ScAlTa2O8 in P2/m, no. 10 was studied in DFT-LDA (remark: doubtful: it includes the strain energy of another functional's geometry), where its formation enthalpy equals -3.4 eV per atom.
A random alloy of Cu2ZnSn0.625Ge0.375S4 in I-4, no. 82 was studied in hybrid DFT (HSE06), where its theoretical band gap equals 1.5 eV.
Within DFT (r2SCAN), ScZn4Ga2 in Cmmm, no. 65 is found to have a Sc-site Vzz of 2.12 ×10²¹ V/m², a scandium electric field gradient (EFG) asymmetry parameter of 0.12, an absolute value of eQV_zz/h at the scandium nucleus of 11.3 MHz, a highest NQR transition frequency for Sc of 2.42 MHz, a Ga-site Vzz of -0.81 ×10²¹ V/m² and a gallium electric field gradient (EFG) asymmetry parameter of 0.99.
CuNiSe4 in P2_1/c, no. 14 was studied in DFT (r2SCAN), where its average Cu Bader charge equals 0.53 e, its average Ni Bader charge equals 0.61 e and its average Se Bader charge equals -0.29 e.
Sr5As2OS in P4/mmm, no. 123 was studied in hybrid DFT (HSE06), where its theoretical band gap equals 1.8 eV.
A neutral Ta-on-Zr antisite in ZrTaS2Te2 in P3m1 (24-atom cell, from the pure elements) was studied in HSE06+D3(BJ) (remark: doubtful: it includes the strain energy of another functional's geometry), where its defect formation energy equals 2.1 eV.
Within DFT (r2SCAN), CrNi7As2Te2 in I4/mmm, no. 139 is found to have a bare plasma frequency ωpl of 4.20 eV, a √⟨v_F²⟩ of 3.26 ×10⁵ m/s, a product of resistivity and mean free path of 12.4 ×10⁻¹⁶ Ω m², a plasma frequency along the direction where it is lowest of 2.30 eV, a plasma frequency along the direction where it is highest of 4.88 eV and a ρλ along the most favorable axis of 9.56 ×10⁻¹⁶ Ω m².
BiInTaO6 in P42nm was studied in DFT (r2SCAN), where its volume-normalized absorption cross section of a small nanosphere in water (400–700 nm) equals 11 μm²/μm³ and its volume-normalized absorption cross section of a small nanosphere in water (700–1350 nm) equals 11 μm²/μm³.
A (1 0 0)-oriented surface of half-Heusler TiIrSb (top layer a half-occupied layer of Ir, then TiSb, from the bulk band edges) was studied in DFT (r2SCAN), where its surface EA equals 3.5 eV.
CuAgIn4 in I4/mcm, no. 140 was studied in DFT (r2SCAN), where its lightness (L*) equals 92, its CIE 1976 a* coordinate equals -1, its CIELAB yellow-blue coordinate b* equals 0.00 and its CIELAB chroma equals 1.
Within DFT (r2SCAN), amorphous Co71B29 (remark: a learned potential made the glass) is found to have an isochoric specific heat capacity from harmonic phonons at 100 K of 0.217 J/(g K), an isochoric specific heat capacity from harmonic phonons at 150 K of 0.320 J/(g K), an isochoric specific heat capacity from harmonic phonons at 200 K of 0.386 J/(g K), an isochoric specific heat capacity from harmonic phonons at 250 K of 0.431 J/(g K), an isochoric specific heat capacity from harmonic phonons at 300 K of 0.460 J/(g K) and an isochoric specific heat capacity from harmonic phonons at 400 K of 0.496 J/(g K).
Within DFT (r2SCAN), a dilute B-on-Ge substitution in ThRh2Ge2 in I4/mmm, no. 139 is found to have a solution energy at the solubility limit of 0.71 eV and a volume change of the host lattice of -7.1 Å³ per solute atom.
Y6RuO12 in R-3, no. 148 (temperature: 300 K) was studied in DFT (r2SCAN), where its lattice thermal conductivity equals 3.3 W/(m K), its lattice thermal conductivity without isotope scattering equals 3.4 W/(m K), its polycrystalline lattice thermal conductivity (100 nm grain size) equals 2.5 W/(m K), its thermal diffusivity of the lattice equals 1.4 mm²/s, its CV per unit volume equals 2.47 MJ/(m³ K) and its heat-capacity-weighted anharmonic phonon linewidth as a percentage of frequency equals 2.8.
Within BLYP, LiGdF4 in I41/a is found to have a formation enthalpy of -3.9 eV per atom.
Within DFT (r2SCAN), La2Ta3O8S2 in Pnnm (at 600 K) is found to have an a-axis phonon thermal conductivity κph of 2.5 W/(m K), a lattice thermal conductivity along [010] of 1.7 W/(m K) and a lattice thermal conductivity along the c axis of 3.3 W/(m K).
Within DFT (r2SCAN), a (1 1 0)-oriented surface of Zr3Al2O in P4_132, no. 213 is found to have a specific surface energy of 1.9 J/m^2.